Calculated properties

When double perovskite Ba2ScTaO6 in Fm-3m is calculated with SevenNet-l3i5 (machine-learned potential), the volume of the unit cell is 575.7 Å³, the number of formula units Z is 4 and the volume per atom is 14.39 Å³.

When In$_2$Al$_2$AsP$_3$ in P3m1, no. 156 is calculated with LAK, the volume of the unit cell is 194.5 Å³, the number of atoms in the cell is 8 and the volume per atom is 24.31 Å³.

When 2H-TaS$_2$ is calculated with PBE+D3(BJ), the volume of the unit cell is 113.5 Å³ and the number of formula units Z is 2.

We ran r2SCAN+U on Fe$_4$O$_5$F$_3$ in P$\bar{1}$, no. 2 and found that its volume of the unit cell is 257.0 Å³, its number of atoms in the cell is 24 and its volume per atom is 10.71 Å³.

When Cd$_4$Hg$_2$Se$_2$TeS$_3$ in C2, no. 5 is calculated with SevenNet-0+D3(BJ) (machine-learned potential), the volume of the unit cell is 674.0 Å³, the number of formula units Z is 2 and the volume per atom is 28.08 Å³.

When MgPb2SnSe3S in Pm is calculated with HSE06 hybrid DFT, the volume of the unit cell is 211.3 Å³ and the number of atoms in the cell is 8.

We ran r2SCAN+U on RbMnP$_3$O$_9$ in Pnma, no. 62 and found that its volume of the unit cell (Z = 4) is 852.3 Å³.

We ran r2SCAN+rVV10 on C$_9$H$_{13}$Cl$_2$CuN$_3$ in P$\bar{1}$, no. 2 and found that its volume of the unit cell is 555.5 Å³ and its number of atoms in the cell is 56.

We ran GGA-PBEsol on LaIrSi$_3$ in I4mm, no. 107 and found that its volume of the unit cell (10 atoms) is 177.8 Å³.

When Cu4Au3Ge in P4/mmm is calculated with r2SCAN meta-GGA, the volume of the unit cell (8 atoms) is 115.2 Å³.

We ran DFT-LDA on LiI in Pm-3m and found that its volume of the unit cell is 53.18 Å³, its number of formula units Z is 1 and its volume per atom is 26.59 Å³.

We ran MACE-MPA-0 (machine-learned potential) on Ni$_5$Cu$_4$ in I4/mmm, no. 139 and found that its volume of the unit cell (18 atoms) is 204.5 Å³.

We ran GGA-PBEsol on Sc$_2$ZnSe in Cmcm, no. 63 and found that its volume of the unit cell is 308.7 Å³ and its number of formula units Z is 4.

We ran GFN1-xTB (tight binding) on zinc-blende GaP in F-43m and found that its volume of the unit cell is 180.2 Å³ and its number of atoms in the cell is 8.

When MnIr4CuCd2 in P4/mmm is calculated with GGA-PBEsol (remark: doubtful: it relaxed to a cell whose proportions differ from the given one's by over 8%), the volume of the unit cell is 117.2 Å³ and the number of formula units Z is 1.

We ran r2SCAN+rVV10 on Ni$_2$Se$_3$ in R$\bar{3}$, no. 148 and found that its volume of the unit cell (hexagonal axes, 30 atoms) is 516.6 Å³.